DFT results

At the harmonic phonons in HSE06 (as a correction to r2SCAN's) level, Sc3CuO5 (#15) (element: Cu) shows a lowest HSE06 optical phonon frequency at Γ (negative if imaginary) of 90 cm^-1, a maximum HSE06 phonon frequency at Γ (no NAC) of 643 cm^-1, a HSE06-calculated lowest vibrational frequency among modes that double the unit cell (negative for an unstable mode) of 61 cm^-1, a largest imaginary phonon frequency (HSE06, given as negative, 0 if none) of 0 cm^-1, a phonon ω_max (HSE06) of 698 cm^-1 and a mean phonon wavenumber at the HSE06 level of 352 cm^-1.